DFT results

Calculations on BeGeP2 (I-42d, #122) with r²SCAN + spin-orbit coupling (remark: The undoped crystal's own electrons and holes change the coefficient by 10 μV/K or more up to 10¹⁸ per cm³ at 900 K, and the second set's often at heavier doping and lower temperature too. Those values hang on the gap, and on giving electrons and holes the same relaxation time. r2SCAN usually makes a gap too narrow. HSE06 gives these bands a gap of 1.58 eV) yield a thermopower S (undoped, T = 600 K) of 77 uV/K and a thermopower S (undoped, T = 900 K) of 90 uV/K. Calculations on 2H-tungsten disulfide with HSE06 + spin-orbit coupling yield a thermoelectric power of the undoped crystal parallel to the a axis at 900 K of -203 uV/K. Calculations on AgIn5Se8 (P-42m, #111) with r²SCAN + spin-orbit coupling (remark: The undoped crystal's own electrons and holes change the coefficient by 10 μV/K or more up to 10¹⁸ per cm³ at 600 K and up to 10¹⁹ at 900 K, and the second set's often at heavier doping and lower temperature too. Those values, of which some even have their sign reversed, hang on the gap, and on giving electrons and holes the same relaxation time. r2SCAN usually makes a gap too narrow. HSE06 gives these bands a gap of 1.18 eV) yield a thermoelectric power of the undoped crystal parallel to the a axis at 600 K of -347 uV/K, a thermoelectric power of the undoped crystal parallel to the a axis at 900 K of -221 uV/K, an undoped thermopower at 600 K with ∇T along c of -543 uV/K and an undoped thermopower at 900 K with ∇T along c of -370 uV/K. With HSE06 + spin-orbit coupling, we obtain for GeAs4Se8 (F-43m, #216) a thermopower S (undoped, T = 600 K) of -356 uV/K and a thermopower S (undoped, T = 900 K) of -251 uV/K. Calculations on Co2Si-type distrontium germanide with r²SCAN + spin-orbit coupling (remark: The undoped crystal's own electrons and holes change the coefficient by 10 μV/K or more up to 10¹⁸ per cm³ at 600 K and up to 10¹⁹ at 900 K, and the second set's often at heavier doping and lower temperature too. Those values, of which some even have their sign reversed, hang on the gap, and on giving electrons and holes the same relaxation time. r2SCAN usually makes a gap too narrow) yield a thermoelectric power of the undoped crystal parallel to the a axis at 600 K of -15 uV/K, a thermoelectric power of the undoped crystal parallel to the a axis at 900 K of -126 uV/K, an intrinsic b-axis thermopower at 600 K of -359 uV/K, an intrinsic b-axis thermopower at 900 K of -292 uV/K, an undoped thermopower at 600 K with ∇T along c of -464 uV/K and an undoped thermopower at 900 K with ∇T along c of -354 uV/K. Calculations on C15 Laves phase BaPd2 (Fd-3m) with r²SCAN + spin-orbit coupling (remark: The undoped crystal's own electrons and holes change the coefficient by 10 μV/K or more up to 10²⁰ per cm³ at 300 K, up to 10²⁰ at 600 K and up to 10²¹ at 900 K, and the second set's often at heavier doping and lower temperature too. Those values, of which some even have their sign reversed, hang on the overlap, and on giving electrons and holes the same relaxation time. HSE06 gives these bands no gap) yield a thermopower S (undoped, T = 300 K) of -28 uV/K, a thermopower S (undoped, T = 600 K) of -43 uV/K and a thermopower S (undoped, T = 900 K) of -47 uV/K. Calculations on Pd3V2S8 (P-3m1, #164) with r²SCAN + spin-orbit coupling (remark: The undoped crystal's own electrons and holes change the coefficient by 10 μV/K or more up to 10¹⁹ per cm³ at 900 K, and the second set's often at heavier doping and lower temperature too. Those values hang on the gap, and on giving electrons and holes the same relaxation time. r2SCAN usually makes a gap too narrow. HSE06 gives these bands a gap of 1.71 eV) yield a thermoelectric power of the undoped crystal parallel to the a axis at 600 K of -522 uV/K, a thermoelectric power of the undoped crystal parallel to the a axis at 900 K of -396 uV/K, an undoped thermopower at 600 K with ∇T along c of -150 uV/K and an undoped thermopower at 900 K with ∇T along c of -86 uV/K. With r²SCAN + spin-orbit coupling, we obtain for FeSe2 (iron diselenide) (Pa-3, #205) (remark: The undoped crystal's own electrons and holes change the coefficient by 10 μV/K or more up to 10¹⁸ per cm³ at 300 K, up to 10²⁰ at 600 K and up to 10²¹ at 900 K, and the second set's often at heavier doping and lower temperature too. Those values, of which some even have their sign reversed, hang on the gap, and on giving electrons and holes the same relaxation time. r2SCAN usually makes a gap too narrow. HSE06 gives these bands a gap of 1.55 eV; The holes are so heavy that they may hop rather than move in bands, which the calculation assumes) a thermopower S (undoped, T = 300 K) of -635 uV/K, a thermopower S (undoped, T = 600 K) of -300 uV/K and a thermopower S (undoped, T = 900 K) of -203 uV/K. With HSE06 + spin-orbit coupling, we obtain for PtSe4 (P21/c) a thermopower S (undoped, T = 300 K) of -7 uV/K, a thermopower S (undoped, T = 600 K) of -14 uV/K and a thermopower S (undoped, T = 900 K) of -13 uV/K. With r²SCAN + spin-orbit coupling, we obtain for Zr2Be17 (R-3m) (remark: The undoped crystal's own electrons and holes change the coefficient by 10 μV/K or more up to 10²¹ per cm³ at 300 K, up to 10²¹ at 600 K and up to 10²¹ at 900 K, and the second set's often at heavier doping and lower temperature too. Those values hang on the overlap, and on giving electrons and holes the same relaxation time) a thermopower S (undoped, T = 300 K) of 2 uV/K, a thermopower S (undoped, T = 600 K) of 4 uV/K and a thermopower S (undoped, T = 900 K) of 5 uV/K. With r²SCAN + spin-orbit coupling, we obtain for Ca2Pd3Ge (R-3m) (remark: The undoped crystal's own electrons and holes change the coefficient by 10 μV/K or more up to 10²¹ per cm³ at 300 K, up to 10²¹ at 600 K and up to 10²¹ at 900 K, and the second set's often at heavier doping and lower temperature too. Those values, of which some even have their sign reversed, hang on the overlap, and on giving electrons and holes the same relaxation time) a thermopower S (undoped, T = 300 K) of -8 uV/K, a thermopower S (undoped, T = 600 K) of -13 uV/K and a thermopower S (undoped, T = 900 K) of -17 uV/K. With r²SCAN + spin-orbit coupling, we obtain for Cd2TeS (I-42d, #122) a thermopower S (undoped, T = 600 K) of -715 uV/K and a thermopower S (undoped, T = 900 K) of -488 uV/K. Calculations on Sn5TeS4 (C2/m, #12) with r²SCAN + spin-orbit coupling (remark: The undoped crystal's own electrons and holes change the coefficient by 10 μV/K or more up to 10¹⁹ per cm³ at 300 K, up to 10¹⁹ at 600 K and up to 10²⁰ at 900 K, and the second set's often at heavier doping and lower temperature too. Those values hang on the gap, and on giving electrons and holes the same relaxation time. r2SCAN can close a real gap. HSE06 gives these bands no gap) yield a Seebeck coefficient S of the undoped material in its most conductive direction at 300 K of -16 uV/K, a Seebeck coefficient α without doping (second most conductive axis, T = 600 K) of 28 uV/K and a Seebeck coefficient α without doping (second most conductive axis, T = 900 K) of 32 uV/K. Calculations on Ag2SnSeS2 (Cmc2_1, #36) with HSE06 + spin-orbit coupling yield a thermoelectric power of the undoped crystal parallel to the a axis at 600 K of -784 uV/K, a thermoelectric power of the undoped crystal parallel to the a axis at 900 K of -530 uV/K, an intrinsic b-axis thermopower at 600 K of -589 uV/K, an intrinsic b-axis thermopower at 900 K of -390 uV/K, an undoped thermopower at 600 K with ∇T along c of -578 uV/K and an undoped thermopower at 900 K with ∇T along c of -375 uV/K. Calculations on CsAu(NH3) (C2/c, #15) with r²SCAN + spin-orbit coupling (remark: The undoped crystal's own electrons and holes change the coefficient by 10 μV/K or more up to 10¹⁸ per cm³ at 900 K, and the second set's often at heavier doping and lower temperature too. Those values hang on the gap, and on giving electrons and holes the same relaxation time. r2SCAN usually makes a gap too narrow. HSE06 gives these bands a gap of 1.08 eV) yield a Seebeck coefficient S of the undoped material in its most conductive direction at 600 K of 170 uV/K, a Seebeck coefficient S of the undoped material in its most conductive direction at 900 K of 77 uV/K, a Seebeck coefficient α without doping (second most conductive axis, T = 600 K) of -127 uV/K, a Seebeck coefficient α without doping (second most conductive axis, T = 900 K) of -152 uV/K, a 600 K undoped thermopower along the axis of third-highest σ of -1005 uV/K and a 900 K undoped thermopower along the axis of third-highest σ of -642 uV/K. Calculations on Pt3Bi2Se2 (I2_13, #199) with r²SCAN + spin-orbit coupling (remark: The undoped crystal's own electrons and holes change the coefficient by 10 μV/K or more up to 10²¹ per cm³ at 300 K, up to 10²¹ at 600 K and up to 10²¹ at 900 K, and the second set's often at heavier doping and lower temperature too. Those values, of which some even have their sign reversed, hang on the overlap, and on giving electrons and holes the same relaxation time. r2SCAN can close a real gap. HSE06 gives these bands no gap) yield a thermopower S (undoped, T = 300 K) of -7 uV/K, a thermopower S (undoped, T = 600 K) of -11 uV/K and a thermopower S (undoped, T = 900 K) of -13 uV/K. With r²SCAN + spin-orbit coupling, we obtain for LaCuTeS (P2_1/c, #14) (remark: The undoped crystal's own electrons and holes change the coefficient by 10 μV/K or more up to 10¹⁸ per cm³ at 600 K and up to 10¹⁹ at 900 K, and the second set's often at heavier doping and lower temperature too. Those values hang on the gap, and on giving electrons and holes the same relaxation time. r2SCAN usually makes a gap too narrow. HSE06 gives these bands a gap of 0.87 eV) a Seebeck coefficient S of the undoped material in its most conductive direction at 300 K of -276 uV/K, a Seebeck coefficient S of the undoped material in its most conductive direction at 600 K of -211 uV/K, a Seebeck coefficient S of the undoped material in its most conductive direction at 900 K of -158 uV/K, a Seebeck coefficient α without doping (second most conductive axis, T = 300 K) of 152 uV/K, a Seebeck coefficient α without doping (second most conductive axis, T = 600 K) of 38 uV/K and a Seebeck coefficient α without doping (second most conductive axis, T = 900 K) of 8 uV/K. Calculations on SrGeSe2 (Pmc2_1, #26) with HSE06 + spin-orbit coupling yield a thermoelectric power of the undoped crystal parallel to the a axis at 900 K of -78 uV/K, an intrinsic b-axis thermopower at 600 K of -505 uV/K, an intrinsic b-axis thermopower at 900 K of -345 uV/K, an undoped thermopower at 600 K with ∇T along c of -360 uV/K and an undoped thermopower at 900 K with ∇T along c of -286 uV/K. Calculations on ZnSiP (C2/m) with HSE06 + spin-orbit coupling yield a Seebeck coefficient S of the undoped material in its most conductive direction at 300 K of -3 uV/K, a Seebeck coefficient S of the undoped material in its most conductive direction at 600 K of -26 uV/K, a Seebeck coefficient S of the undoped material in its most conductive direction at 900 K of -41 uV/K, a Seebeck coefficient α without doping (second most conductive axis, T = 300 K) of -165 uV/K, a Seebeck coefficient α without doping (second most conductive axis, T = 600 K) of -92 uV/K and a Seebeck coefficient α without doping (second most conductive axis, T = 900 K) of -53 uV/K. With HSE06 + spin-orbit coupling, we obtain for AsTeSe (C2/m, #12) a 600 K undoped thermopower along the axis of third-highest σ of -104 uV/K and a 900 K undoped thermopower along the axis of third-highest σ of -187 uV/K. With HSE, we obtain for PrAuGe (P63mc) a thermoelectric power of the undoped crystal parallel to the a axis at 300 K of -6 uV/K, a thermoelectric power of the undoped crystal parallel to the a axis at 600 K of -5 uV/K, a thermoelectric power of the undoped crystal parallel to the a axis at 900 K of 1 uV/K, an undoped thermopower at 300 K with ∇T along c of -30 uV/K, an undoped thermopower at 600 K with ∇T along c of -56 uV/K and an undoped thermopower at 900 K with ∇T along c of -72 uV/K. With r²SCAN + spin-orbit coupling, we obtain for MgBeSi2P4 (I-4) a thermopower S (undoped, T = 900 K) of -290 uV/K. Calculations on delafossite silver indium oxide with r²SCAN + spin-orbit coupling (remark: The undoped crystal's own electrons and holes change the coefficient by 10 μV/K or more up to 10¹⁸ per cm³ at 600 K and up to 10¹⁹ at 900 K, and the second set's often at heavier doping and lower temperature too. Those values, of which some even have their sign reversed, hang on the gap, and on giving electrons and holes the same relaxation time. r2SCAN usually makes a gap too narrow. HSE06 gives these bands a gap of 1.61 eV) yield a thermopower S (undoped, T = 600 K) of -306 uV/K and a thermopower S (undoped, T = 900 K) of -197 uV/K. With r²SCAN + spin-orbit coupling, we obtain for Ag3InAl2Se6 (I-4, #82) (remark: The undoped crystal's own electrons and holes change the coefficient by 10 μV/K or more up to 10¹⁸ per cm³ at 900 K, and the second set's often at heavier doping and lower temperature too. Those values hang on the gap, and on giving electrons and holes the same relaxation time. r2SCAN usually makes a gap too narrow. HSE06 gives these bands a gap of 1.75 eV) a thermoelectric power of the undoped crystal parallel to the a axis at 900 K of -593 uV/K and an undoped thermopower at 900 K with ∇T along c of -626 uV/K.